Simulation summary

hexagonal Ti₂AlN (0001) covered by orthorhombic ScSi (111) by r2SCAN+rVV10 => work of separation 3.66 J/m², shortest distance across 2.53 Å, contact potential -0.756 eV
orthorhombic Ni₂Si (001) covered by hexagonal Mg (101̄1) by r2SCAN+rVV10 => work of separation 3.18 J/m², shortest distance across 2.52 Å, contact potential -0.822 eV
monoclinic As₂Te₃ (201) covered by hexagonal WS₂ (0001) by r2SCAN+rVV10 => work of separation 0.24 J/m², shortest distance across 3.40 Å, interface dipole 0.09 eV
cubic YH₂ (111) covered by rhombohedral NiS (112̄0) by r2SCAN+rVV10 => work of separation 2.06 J/m², shortest distance across 1.62 Å, contact potential 2.82 eV
hexagonal AlN (112̄0) covered by cubic Ag (110), coincidence cell 2 by r2SCAN+rVV10 (remark: this method failed a lab check: work of separation) => work of separation 1.14 J/m²
orthorhombic Te₂SO₇ (010) covered by tetragonal HgI₂ (001) by r2SCAN+rVV10 => work of separation 0.141 J/m², shortest distance across 3.58 Å, interface dipole -0.0435 eV
cubic GaSb (110) covered by monoclinic PbTi₃O₇ (100) by r2SCAN+rVV10 => work of separation 0.40 J/m², shortest distance across 1.88 Å, interface dipole -1.07 eV
rhombohedral PtCoO₂ (011̄2) covered by tetragonal NbRu (101) by r2SCAN+rVV10 => work of separation 3.63 J/m², shortest distance across 2.01 Å, contact potential -0.600 eV
cubic CsPbBr₃ (110) covered by tetragonal Bi₂O₂Se (103) by r2SCAN+rVV10 => work of separation 0.40 J/m², shortest distance across 2.44 Å, interface dipole -0.58 eV
P42/mnm MgF2(100) on P4/nmm BaZrN2(001) by r2SCAN+rVV10 => work of separation 0.299 J/m², shortest distance across 3.04 Å, interface dipole 0.335 eV
Fd-3m Si(100) on Cc Cu2SiS3(010) by r2SCAN+rVV10 => work of separation 1.10 J/m², shortest distance across 2.22 Å, interface dipole -0.18 eV
cubic Si (100) covered by cubic SrN₂O₆ (100) by r2SCAN+rVV10 => work of separation 1.30 J/m², shortest distance across 1.59 Å, interface dipole -0.34 eV
Cd (0001) on a HfO₂ (100) (polar orthorhombic hafnia structure) substrate by r2SCAN+rVV10 (remark: this method failed a lab check: a work of adhesion's change between two substrates) => work of separation 0.50 J/m², work of adhesion (at most twice the metal's surface energy) 0.50 J/m², contact angle 85 degrees
cubic FeCo (110) covered by cubic Pt (110) by r2SCAN+rVV10 => work of separation 4.94 J/m², shortest distance across 2.48 Å, contact potential 0.40 eV
P4/mmm BaNb4O6(001) on F-43m BeS(110) by r2SCAN+rVV10 (remark: this method failed a lab check: work of separation) => work of separation 0.485 J/m²
trigonal SrMg₂Sb₂ (0001) covered by orthorhombic CaZrO₃ (010) by r2SCAN+rVV10 => work of separation 1.34 J/m², shortest distance across 2.01 Å, interface dipole -1.02 eV
Fm-3m Au(111) on P-1 Te3SeO8(001) by r2SCAN+rVV10 (remark: this method failed a lab check: work of separation) => work of separation 0.40 J/m²
tetragonal MgF₂ (100) covered by cubic Fe (110) by r2SCAN+rVV10 (remark: this method failed a lab check: work of separation) => work of separation 0.60 J/m²
Pm-3m BaZrO3(110) on F-43m GaAs(110) by r2SCAN+rVV10 => work of separation 1.23 J/m², shortest distance across 1.91 Å, interface dipole -0.966 eV
trigonal Ce₂N₂Se (011̄1) covered by tetragonal La₂BiO₂ (101) by r2SCAN+rVV10 (remark: this method failed a lab check: work of separation) => work of separation 1.40 J/m²
hexagonal WS₂ (0001) covered by trigonal SrMg₂Sb₂ (0001) by r2SCAN+rVV10 => work of separation 0.372 J/m², shortest distance across 2.85 Å, interface dipole -0.0809 eV
orthorhombic P₂O₅ (100) covered by tetragonal BaTiO₃ (110) by r2SCAN+rVV10 => work of separation 1.18 J/m², shortest distance across 1.50 Å, interface dipole -2.16 eV
rhombohedral Te₄O₉ (0001) covered by cubic Pb (111) by r2SCAN+rVV10 (remark: this method failed a lab check: work of separation) => work of separation 0.400 J/m²
cubic Cu (100) covered by cubic Ir (100), coincidence cell 2 by r2SCAN+rVV10 => work of separation 4.41 J/m², shortest distance across 2.41 Å, contact potential 1.17 eV